Computed values

Q: What does r2SCAN+rVV10, against HSE06's band edges give for As_Se in Re6CsSe8I3 (space group P21/c)?
A: The depth of the deepest CTL from the closest band edge is 0.32 eV, the donor energy level below the bottom of the conduction band is 1.48 eV, the acceptor ionization energy is 0.32 eV, the classical capture barrier height in the configuration coordinate diagram is 4.44 eV and the acceptor-related emission peak energy is 1.32 eV.

Q: What does r2SCAN+rVV10, against HSE06's band edges give for Ge on As's site in alacranite (As8S9) (space group P2/c)?
A: The depth of the deepest CTL from the closest band edge is 0.89 eV, the donor energy level below the bottom of the conduction band is 2.06 eV, the acceptor ionization energy is 0.89 eV, the classical capture barrier height in the configuration coordinate diagram is 0.58 eV and the acceptor-related emission peak energy is 1.04 eV.